First-principles data

crystal & space group & theory & remark & result \\
\hline
YBiO4 & P4/nbm & HSE06+D3 & - & volume of the unit cell (Z = 2) 151.7 Å³ \\
triclinic Cr$_5$Li$_2$O$_{16}$P$_4$ & P$\bar{1}$ & r²SCAN+U & - & volume of the unit cell 324.5 Å³; number of atoms in the cell 27 \\
trigonal Al$_3$N$_4$Sc & P3m1 & DFT-LDA & - & volume of the unit cell 88.32 Å³; number of formula units Z 1 \\
Cd2OTe & I-42d & DFT (PBEsol) & - & volume of the unit cell (16 atoms) 372.0 Å³ \\
tetragonal Fe$_2$MnNi$_3$ & P4/nmm & r2SCAN meta-GGA & doubtful: it relaxed to a cell whose proportions differ from the given one's by over 8% & volume of the unit cell (12 atoms) 139.6 Å³ \\
cubic CdSe & F$\bar{4}$3m & MS2 & - & volume of the unit cell (8 atoms) 227.9 Å³ \\
trigonal MgO$_2$Zn & P3m1 & DFT-LDA & - & volume of the unit cell 139.7 Å³; number of formula units Z 3 \\
I2O5 & P21/c & r2SCAN meta-GGA & - & volume of the unit cell (Z = 4) 439.9 Å³; volume per atom 15.71 Å³ \\
YZrCu2Ga2 & P-6m2 & PET-MAD-S 1.6 (machine-learned potential) & - & volume of the unit cell 107.0 Å³; number of formula units Z 1 \\
tetragonal BiLaPd$_6$ & P4/mmm & DFT (PBEsol) & - & volume of the unit cell (Z = 1) 138.8 Å³; volume per atom 17.35 Å³ \\
V5Se4 & I4/m & MACE-MPA-0 (machine-learned potential) & - & volume of the unit cell 287.7 Å³; number of formula units Z 2 \\
FeB-type BTi & - & PBE+D3 & - & volume of the unit cell (8 atoms) 82.32 Å³ \\
SrHg2 & Cmmm & r²SCAN-L & doubtful: the cell's symmetry or starting geometry may have kept it from a lower structure & volume of the unit cell (6 atoms) 176.7 Å³ \\
hexagonal Co$_4$FeTh & P$\bar{6}$m2 & r2SCAN meta-GGA & - & volume of the unit cell (Z = 1) 86.64 Å³; volume per atom 14.44 Å³ \\
monoclinic Cl$_6$F$_2$HLa$_3$ & Cm & BLYP+D3 & - & volume of the unit cell 567.4 Å³; number of atoms in the cell 24; volume per atom 23.64 Å³ \\
hexagonal AsB & P$\bar{6}$m2 & rev-vdW-DF2 & - & volume of the unit cell (4 atoms) 74.20 Å³ \\